We ran r²SCAN+rVV10 on PtWCl6 [P-1] and found that its cell volume V is 1161 Å³ and its number of atoms in the cell is 48. When Cs2Co3S4 [Ibam] is calculated with r²SCAN+rVV10, the cell volume V (36 atoms) is 860.0 Å³. We ran vdW-DF3-opt1 on ordered Cd0.25Zn0.75Te [I-42m] and found that its cell volume V is 469.0 Å³, its number of atoms in the cell is 16 and its volume per atom is 29.31 Å³. When TaRuCoMg [F-43m] is calculated with r²SCAN+rVV10, the cell volume V (Z = 4) is 225.7 Å³. When Ga3AlN4 [I-42m] is calculated with DFT (PBEsol), the cell volume V is 178.2 Å³, the number of formula units Z is 2 and the volume per atom is 11.14 Å³. When Ru2TaSn [Fm-3m] is calculated with r2SCAN meta-GGA, the cell volume V (16 atoms) is 255.5 Å³. We ran r2SCAN meta-GGA on NaLaZr2O6 [Cmmm] and found that its cell volume V is 272.6 Å³ and its number of formula units Z is 2. We ran SCAN+rVV10 on HfNbF6 [Fm-3m] (remark: doubtful: a missing or small moment may come from starting with too little spin, or none) and found that its cell volume V is 559.8 Å³ and its number of formula units Z is 4. We ran DFT (PBEsol) on Sr2Au2AsPO8 [Amm2] and found that its cell volume V (Z = 2) is 407.5 Å³. When La4Bi2N2S [C2/m] is calculated with r²SCAN+rVV10, the cell volume V is 498.4 Å³ and the number of formula units Z is 2. When Hf6Cu3Al4 [C2/m] is calculated with r2SCAN meta-GGA, the cell volume V (Z = 2) is 446.9 Å³. We ran BEEF-vdW on UGa2 [P6/mmm] (remark: doubtful: the cell's symmetry or starting geometry may have kept it from a lower structure) and found that its cell volume V is 59.03 Å³ and its number of formula units Z is 1. We ran SevenNet-0 (machine-learned potential) on potassium trifluorostannate(II) [R-3] and found that its cell volume V (hexagonal axes, 30 atoms) is 580.5 Å³. When C11H9BN2F4 [P1] is calculated with r²SCAN+rVV10, the cell volume V (Z = 1) is 263.5 Å³. When Ag3Ru4Te8SBr [P2_1] is calculated with r²SCAN+rVV10, the cell volume V is 771.5 Å³ and the number of formula units Z is 2. When RbZn4As3 [P4/mmm] is calculated with DFT (PBE), the cell volume V is 186.1 Å³, the number of atoms in the cell is 8 and the volume per atom is 23.26 Å³. We ran DFT (PBEsol) on MoSiGe [P3212] and found that its cell volume V is 126.1 Å³, its number of formula units Z is 3 and its volume per atom is 14.01 Å³. When YZnSi [P63/mmc] is calculated with r2SCAN meta-GGA, the cell volume V is 117.2 Å³, the number of formula units Z is 2 and the volume per atom is 19.53 Å³. When Cs3RbRhO4 [Cm] is calculated with DFT (PBEsol), the cell volume V is 414.4 Å³, the number of formula units Z is 2 and the volume per atom is 23.02 Å³. When orthorhombic caesium lead bromide is calculated with HSE06 hybrid DFT, the cell volume V (Z = 4) is 823.8 Å³. When TiTaO3N [P2_1] is calculated with r²SCANh, the cell volume V is 121.7 Å³ and the number of atoms in the cell is 12. When CuMnO2F2 [Cmmm] is calculated with r²SCAN+rVV10, the cell volume V is 133.1 Å³ and the number of formula units Z is 2. We ran r2SCAN meta-GGA on Pt4Ni3Sn [I4/mmm] (remark: doubtful) and found that its cell volume V is 226.5 Å³ and its number of formula units Z is 2. We ran r2SCAN meta-GGA on Pd8AuBi2 [Imm2] and found that its cell volume V (Z = 2) is 381.5 Å³.